When MgZnNi4O8 in I-4 is calculated with PBEsol, the unit cell volume is 273.4 Å³ and the number of formula units Z is 2. We ran r²SCAN on tetragonal Rh<sub>3</sub>Sc<sub>2</sub>Ti in #123 and found that its unit cell volume (6 atoms) is 96.00 Å³. We ran r²SCAN on tetragonal Ag<sub>8</sub>ScTi in #83 and found that its unit cell volume is 172.6 Å³ and its number of formula units Z is 1. We ran r²SCAN+U+rVV10 on monoclinic Cl<sub>6</sub>Fe<sub>2</sub>Ni in #5 and found that its unit cell volume is 379.4 Å³ and its number of formula units Z is 2. We ran PET-MAD-S 1.6 (machine-learned potential) on monoclinic Ag<sub>4</sub>Si<sub>2</sub>Sr<sub>3</sub> in #12 and found that its unit cell volume (Z = 2) is 463.7 Å³. We ran PBE+D3(BJ) on tetragonal Ag<sub>2</sub>GaInTe<sub>4</sub> in #82 and found that its unit cell volume is 506.0 Å³ and its number of formula units Z is 2. We ran HSE06+D3 on orthorhombic AuI in #63 and found that its unit cell volume is 250.6 Å³ and its number of atoms in the cell is 8. We ran r²SCAN on trigonal LuN<sub>3</sub>Zr<sub>2</sub> in #164 and found that its unit cell volume (6 atoms) is 74.31 Å³. We ran PBE on HfTiVN3 in P3m1 and found that its unit cell volume (Z = 1) is 60.36 Å³ and its volume per atom is 10.06 Å³. We ran r²SCAN on orthorhombic AsCoV in #62 and found that its unit cell volume (12 atoms) is 154.4 Å³ and its volume per atom is 12.87 Å³. When Hf3TiO8 in Immm is calculated with PET-OMat-S+D3(BJ) (machine-learned potential), the unit cell volume is 288.5 Å³, the number of atoms in the cell is 24 and the volume per atom is 12.02 Å³. When rhombohedral Cu<sub>2</sub>Hf<sub>3</sub>Ir<sub>3</sub>Sb<sub>3</sub>Sc<sub>2</sub>Sn<sub>2</sub> in #160 is calculated with r²SCAN, the unit cell volume (hexagonal axes) is 920.7 Å³ and the number of atoms in the cell is 45.